{"compound": "Pb2Cm2O7", "space_group": "Fd-3m", "method": "r2SCAN shifted to the HSE06 gap", "direct-transition absorption coefficient α(589 nm) [per μm]": 0.35, "maximum theoretical PV efficiency for a 0.5-micrometer-thick absorber (direct absorption only) [%]": 12.3}
{"compound": "LiHfRhSn", "space_group": "F-43m", "method": "r2SCAN shifted to the HSE06 gap", "direct-transition absorption coefficient α(589 nm) [per μm]": 0.00, "maximum theoretical PV efficiency for a 0.5-micrometer-thick absorber (direct absorption only) [%]": 11.7}
{"compound": "AuGaCr4S8", "space_group": "F-43m", "method": "r2SCAN shifted to the HSE06 gap", "direct-transition absorption coefficient α(589 nm) [per μm]": 4.8, "maximum theoretical PV efficiency for a 0.5-micrometer-thick absorber (direct absorption only) [%]": 26.9}
{"compound": "ZnV4S8", "space_group": "F-43m", "method": "r2SCAN shifted to the HSE06 gap", "direct-transition absorption coefficient α(589 nm) [per μm]": 31, "maximum theoretical PV efficiency for a 0.5-micrometer-thick absorber (direct absorption only) [%]": 29.4}